| formula | symmetry | system | functional | remark | result |
|---|---|---|---|---|---|
| LaFeO₃ | Imma, #74 | +1.6% (001) biaxial strain | PBEsol+DMFT | - | max. long-lived d moment (PM state) 4.654 μB; largest equal-time local magnetic moment of any d shell 4.685 μB |
| CaCo5 | P6/mmm | +1.2% shear strain between [11-20] and [1-100] | PBEsol+DMFT | - | max. long-lived d moment (PM state) 0.933 μB; largest equal-time local magnetic moment of any d shell 1.597 μB; mass enhancement factor 2.657 |
| VHfS4 | P-6m2 | - | PBEsol+DMFT | - | max. long-lived d moment (PM state) 0.614 μB; largest equal-time local magnetic moment of any d shell 1.840 μB; mass enhancement factor 1.623 |
| ZrFe₂Ga | Fm-3m, #225 | - | PBEsol+DMFT | - | max. long-lived d moment (PM state) 0.789 μB; largest equal-time local magnetic moment of any d shell 1.916 μB; mass enhancement factor 1.874 |
| CoCu₂ | P-6m2, #187 | (11-20) face, t_film = 3.7 Å | PBEsol+DMFT | - | max. long-lived d moment (PM state) 1.750 μB; largest equal-time local magnetic moment of any d shell 1.905 μB |
| MnFe | P-6m2, #187 | P-6m2 ordering, 56% unlike pairs | PBEsol+DMFT | - | max. long-lived d moment (PM state) 0.377 μB; largest equal-time local magnetic moment of any d shell 2.114 μB; mass enhancement factor 1.535 |
| Pt₆Ni₅P | Immm, #71 | (001) face, t_film = 5.7 Å | PBEsol+DMFT | - | max. long-lived d moment (PM state) 0.886 μB; largest equal-time local magnetic moment of any d shell 1.069 μB |
| Co₂AuCu₂In | P3m1, #156 | - | PBEsol+DMFT | - | max. long-lived d moment (PM state) 0.770 μB; largest equal-time local magnetic moment of any d shell 1.540 μB; mass enhancement factor 2.429 |
| Co₂NiCu₃ | P3m1, #156 | - | PBEsol+DMFT | - | max. long-lived d moment (PM state) 0.968 μB; largest equal-time local magnetic moment of any d shell 1.647 μB; mass enhancement factor 2.454 |
| Nb₄V₂CN | P-3m1, #164 | - | PBEsol+DMFT | - | max. long-lived d moment (PM state) 1.248 μB; largest equal-time local magnetic moment of any d shell 2.272 μB; mass enhancement factor 1.925 |
| MnV₂WO₈ | Cmmm, #65 | - | PBEsol+DMFT | - | max. long-lived d moment (PM state) 4.630 μB; largest equal-time local magnetic moment of any d shell 4.672 μB |
| Ba₂FeTaO₆ | P4/mmm, #123 | +0.8% (001) biaxial strain | PBEsol+DMFT | not the ground state | max. long-lived d moment (PM state) 4.656 μB; largest equal-time local magnetic moment of any d shell 4.690 μB |
| FeIr3Pd3 | Cm | - | PBEsol+DMFT | not the ground state | max. long-lived d moment (PM state) 2.459 μB; largest equal-time local magnetic moment of any d shell 2.736 μB |
| tetragonal SrTiO3 | I4/mcm | Mo substituting for Ti, 1 in 8 | PBEsol+DMFT | - | max. long-lived d moment (PM state) 1.503 μB; largest equal-time local magnetic moment of any d shell 2.011 μB |
| VWN₂ | P3m1, #156 | Mn substitutional on vanadium (site 3 of 3), substituted fraction x = 1/12 | PBEsol+DMFT | - | max. long-lived d moment (PM state) 3.477 μB; largest equal-time local magnetic moment of any d shell 3.717 μB |
| RuPdP | F-43m, #216 | - | PBEsol+DMFT | - | max. long-lived d moment (PM state) 0.067 μB; largest equal-time local magnetic moment of any d shell 1.477 μB; mass enhancement factor 1.134 |
| CsKRuI₆ | F-43m, #216 | 1/1 superlattice | PBEsol+DMFT | - | max. long-lived d moment (PM state) 1.766 μB; largest equal-time local magnetic moment of any d shell 2.146 μB |
| Co₂Pd₂Ni₃ | Cm, #8 | - | PBEsol+DMFT | - | max. long-lived d moment (PM state) 1.625 μB; largest equal-time local magnetic moment of any d shell 1.882 μB |
| LiCrGe2O6 | C2/c | - | PBEsol+DMFT | - | max. long-lived d moment (PM state) 2.925 μB; largest equal-time local magnetic moment of any d shell 3.058 μB |
| HfCo2Ga | Fm-3m | neutral Ga vacancy, 32-atom cell | PBEsol+DMFT | - | max. long-lived d moment (PM state) 0.343 μB; largest equal-time local magnetic moment of any d shell 1.431 μB |
| BaSrCaFeO₆ | I-4m2, #119 | - | PBEsol+DMFT | - | max. long-lived d moment (PM state) 2.640 μB; largest equal-time local magnetic moment of any d shell 2.950 μB |
| Fe₇Pb | I4/mmm, #139 | - | PBEsol+DMFT | - | max. long-lived d moment (PM state) 2.384 μB; largest equal-time local magnetic moment of any d shell 2.627 μB |
| DyNi₂P₂ | I4/mmm, #139 | - | PBEsol+DMFT | - | max. long-lived d moment (PM state) 0.000 μB; largest equal-time local magnetic moment of any d shell 0.965 μB; mass enhancement factor 1.142 |
| Ta2BeNb3 | R-3m | - | PBEsol+DMFT | - | max. long-lived d moment (PM state) 0.084 μB; largest equal-time local magnetic moment of any d shell 1.734 μB; mass enhancement factor 1.062 |